{"formula": "PdPtSe4", "sg": "C2/m, no. 12", "xc": "r2SCAN+rVV10", "C_abs/V of a small sphere in water (400–700 nm) [μm²/μm³]": 13, "C_abs/V of a small sphere in water (700–1350 nm) [μm²/μm³]": 4.3}
{"formula": "gamma-copper pyrovanadate", "case": "at T = 600 K", "xc": "r2SCAN", "median mean free path of heat carriers [nm]": 8.9, "median v_g (heat carriers) [km s⁻¹]": 2.7, "median relaxation time of heat-carrying phonons [ps]": 2.9}
{"formula": "Mg2Ir5PtB2", "sg": "P4/mbm, no. 127", "xc": "r2SCAN", "bandwidth of hyperbolic dispersion [eV]": 0.00, "mean ε2 over 800–2500 nm (interband only, no Drude term)": 27}
{"formula": "rutile-type ZrO2", "sg": "P42/mnm", "case": "at 8 GPa", "xc": "r2SCAN", "lowest zone-center optical phonon frequency (negative if imaginary) [1/cm]": 69.49, "phonon thermal conductivity perpendicular to the c-axis at 300 K [W/m-K]": 17.48, "measured": "ZrO2 (phase not stated) at ambient pressure: thermal conductivity = 1.97 W/(m K) (crucible material)"}